Simulation summary

We ran PBEsol on Al<sub>7</sub>P<sub>2</sub>As<sub>3</sub>Sb<sub>2</sub> (R3m) and found that its unit cell volume (hexagonal axes, Z = 3) is 999.9 Å³ and its volume per atom is 23.81 Å³.

When cubic Y2O3 (Ia-3) is calculated with PBE, the cell volume (Z = 16) is 1210 Å³.

When YScO<sub>3</sub> (yttrium scandate) (P2/m) is calculated with PET-OMAD-S+D3(BJ) (machine-learned potential), the conventional cell volume is 118.6 Å³ and the number of atoms in the cell is 10.

When HfNi<sub>2</sub>Si<sub>2</sub> (I4/mmm) is calculated with vdW-DF2, the volume of the conventional unit cell is 143.9 Å³, the number of formula units Z is 2 and the volume per atom is 14.39 Å³.